Cs$_{4}$FeO$_{4}$ (P2$_{1}$/c) by r2SCAN+U => C44 12.0 GPa, C55 12.3 GPa, C66 7.2 GPa, C15 2.4 GPa, C25 9.2 GPa, C35 5.9 GPa
Ca$_{5}$Au$_{4}$ (P2$_{1}$/c) by r2SCAN meta-GGA => C46 0.1 GPa
Ti$_{6}$VAl$_{5}$ (P2/m) by r2SCAN meta-GGA => C11 239 GPa, C12 68.5 GPa, C13 33.4 GPa, C22 224 GPa, C23 52.0 GPa, C33 260 GPa
AgSbSe$_{2}$ (C2/c) by r2SCAN+rVV10 => C46 -7.8 GPa
Ca6ON2F3 (C2/m) by r2SCAN meta-GGA => C46 -16.5 GPa
InZr$_{2}$S$_{4}$ (P2/m) by r2SCAN+rVV10 => C44 5.6 GPa, C55 12.5 GPa, C66 40.6 GPa, C15 2.0 GPa, C25 -2.4 GPa, C35 3.4 GPa
Y$_{6}$ScZn$_{2}$ (C2/m) by r2SCAN meta-GGA => C44 31.2 GPa, C55 12.9 GPa, C66 37.4 GPa, C15 -8.2 GPa, C25 2.3 GPa, C35 2.3 GPa
C$_{6}$H$_{7}$K$_{2}$NO$_{9}$S (P$\bar{1}$) by r2SCAN+rVV10 => C44 17.1 GPa, C55 2.2 GPa, C66 5.8 GPa, C14 -3.2 GPa, C15 0.4 GPa, C16 1.5 GPa
CuMg14ZnO16 (P4/mmm) by r2SCAN meta-GGA => C11 294 GPa, C12 101 GPa, C13 110 GPa, C33 292 GPa, C44 145 GPa, C66 144 GPa
CaMg11Pd (C2/m) by r2SCAN meta-GGA => C11 72.3 GPa, C12 26.3 GPa, C13 25.9 GPa, C22 64.2 GPa, C23 37.7 GPa, C33 63.8 GPa
K$_{2}$PdP$_{2}$S$_{6}$ (Pnma) by r2SCAN+rVV10 => C11 26.5 GPa, C12 8.5 GPa, C13 13.8 GPa, C22 30.6 GPa, C23 11.0 GPa, C33 31.7 GPa
NH$_{4}$V$_{3}$O$_{7}$ (P$\bar{1}$) by r2SCAN+U+rVV10 => C11 228 GPa, C12 60.5 GPa, C13 50.6 GPa, C22 186 GPa, C23 46.4 GPa, C33 78.3 GPa
Ag$_{6}$NbF$_{12}$ (R$\bar{3}$) by r2SCAN meta-GGA => C11 55.5 GPa, C12 46.1 GPa, C13 35.0 GPa, C33 55.3 GPa, C44 2.7 GPa, C14 0.3 GPa
CaYAl$_{3}$O$_{7}$ (P2$_{1}$) by r2SCAN meta-GGA => C11 222 GPa, C12 67.1 GPa, C13 70.8 GPa, C22 207 GPa, C23 94.2 GPa, C33 211 GPa
Ag4In2Al (Cm) by r2SCAN meta-GGA => C46 7.3 GPa
LaRhAsO (P4/nmm) by r2SCAN meta-GGA => C11 184 GPa, C12 58.8 GPa, C13 71.6 GPa, C33 117 GPa, C44 45.3 GPa, C66 41.1 GPa
Ba$_{3}$Nb$_{2}$MoO$_{9}$ (P$\bar{3}$m1) by r2SCAN+U => C11 291 GPa, C12 105 GPa, C13 116 GPa, C33 284 GPa, C44 106 GPa, C14 -15.2 GPa
Cu$_{2}$B$_{2}$SeS$_{3}$ (C2) by r2SCAN meta-GGA => C44 82.8 GPa, C55 54.9 GPa, C66 85.0 GPa, C15 -23.2 GPa, C25 1.7 GPa, C35 16.2 GPa
SI$_{2}$O$_{6}$ (C2/c) by r2SCAN+rVV10 => C46 -2.3 GPa
TiV$_{2}$Pt$_{9}$ (P4/mmm) by r2SCAN meta-GGA => C11 366 GPa, C12 196 GPa, C13 195 GPa, C33 366 GPa, C44 141 GPa, C66 143 GPa
Ti$_{4}$NbRu (C2/m) by r2SCAN meta-GGA => C46 -11.2 GPa
C20H14CdO10 (P-1) by r2SCAN+rVV10 => C24 0.1 GPa, C25 -2.6 GPa, C26 4.1 GPa, C34 -6.6 GPa, C35 -12.0 GPa, C36 5.8 GPa
La$_{3}$NiRh$_{2}$In$_{2}$Sn (Amm2) by r2SCAN meta-GGA => C44 24.5 GPa, C55 39.8 GPa, C66 41.0 GPa
La$_{4}$GeSbSe$_{2}$ (P2/m) by r2SCAN+rVV10 => C11 108 GPa, C12 34.2 GPa, C13 47.0 GPa, C22 114 GPa, C23 49.1 GPa, C33 99.6 GPa
Bi$_{2}$OS$_{2}$ (P4/nmm) by r2SCAN+rVV10 => C11 147 GPa, C12 77.8 GPa, C13 37.1 GPa, C33 87.1 GPa, C44 15.6 GPa, C66 79.6 GPa
BaCu$_{2}$SiSe$_{3}$S (P1) by r2SCAN+rVV10 => C11 91.7 GPa, C12 36.1 GPa, C13 21.0 GPa, C22 73.0 GPa, C23 21.3 GPa, C33 51.0 GPa
K$_{2}$SrP$_{4}$O$_{12}$ (I$\bar{4}$) by r2SCAN meta-GGA => C11 66.7 GPa, C12 5.0 GPa, C13 12.5 GPa, C33 64.9 GPa, C44 21.4 GPa, C66 20.2 GPa
BaU$_{2}$Te$_{5}$ (I4/mcm) by r2SCAN+rVV10 => C11 77.2 GPa, C12 46.5 GPa, C13 21.5 GPa, C33 58.2 GPa, C44 22.3 GPa, C66 34.0 GPa
MnAuTe$_{4}$ (P2/m) by r2SCAN+rVV10 => C44 23.4 GPa, C55 29.3 GPa, C66 21.3 GPa, C15 1.1 GPa, C25 -19.1 GPa, C35 4.1 GPa
HfZrCuSi$_{4}$ (Cmcm) by r2SCAN meta-GGA => C44 120 GPa, C55 127 GPa, C66 118 GPa
RbTaSBr4 (C2) by r2SCAN+rVV10 => C11 23.1 GPa, C12 10.9 GPa, C13 7.5 GPa, C22 17.1 GPa, C23 13.5 GPa, C33 36.5 GPa
ScHf$_{4}$P$_{5}$ (R$\bar{3}$m) by r2SCAN meta-GGA => C11 245 GPa, C12 72.0 GPa, C13 103 GPa, C33 214 GPa, C44 117 GPa, C14 42.4 GPa